Calculated properties

Q: What does SevenNet-0 (machine-learned potential) give for BiCa$_2$Rb$_2$Sb (P4mm) (remark: doubtful: it relaxed to a cell whose proportions differ from the given one's by over 8%)?
A: The cell volume per atom is 43.4 A^3/atom.

Task: estimate the HSE06 hybrid DFT result for BaCCuF$_2$O$_3$ (Pbcm).
Answer: highest Cu on-site moment magnitude within atom-centered spheres 0.78 μB

Q: What does r2SCAN+U+rVV10 give for Br$_3$ClCuFe (P1)?
A: The average QTAIM atomic volume of Cu is 14.7 Å3, the average QTAIM atomic volume of Fe is 12.3 Å3, the average QTAIM atomic volume of Br is 34.5 Å3 and the average QTAIM atomic volume of Cl is 30.0 Å3.

Task: estimate the r2SCAN+U+rVV10 result for Mn3VI8 (R-3m).
Answer: electric field gradient (EFG) V$_{zz}$ at manganese nuclei 0.145 ×10²¹ V/m², asymmetry parameter η of the Mn EFG tensor 0.61, size of the Mn NMR quadrupolar coupling C$_Q$ 1.16 MHz, maximum manganese nuclear quadrupole resonance (NQR) frequency 0.327 MHz, electric field gradient (EFG) V$_{zz}$ at vanadium nuclei 0.138 ×10²¹ V/m² and asymmetry parameter η of the V EFG tensor 0.00

Task: estimate the r2SCAN with HSE06 band edges result for substitutional nitrogen on the sulfur site (NS) in S$_3$SnSr (Pnma) (Wyckoff position 4c at (0.47, 0.25, 0.1), growth conditions giving the defect its lowest formation energy).
Answer: formation energy (charge +1, Fermi level at VBM) 2.60 eV, formation energy (charge 0, Fermi level at VBM) 3.26 eV and formation energy (charge -1, Fermi level at VBM) 3.96 eV

Task: estimate the r2SCAN meta-GGA result for FePtTe3 (Pc, monoclinic).
Answer: maximum local magnetic moment 3.14 μB, saturation magnetic polarisation J$_s$ 0.00 T and energy by which FM order is favored over the best competing order -179 meV per magnetic atom

Q: What does r2SCAN+rVV10 give for CoC$_6$O$_2$N$_6$H$_8$ (C2/m)?
A: The effective mass of electrons is 4.90 m0.

Task: estimate the r2SCAN meta-GGA result for La$_3$PdSn$_2$ (Pnma).
Answer: saturation magnetic polarisation J$_s$ 0.060 T and Fermi-level spin polarization 64 %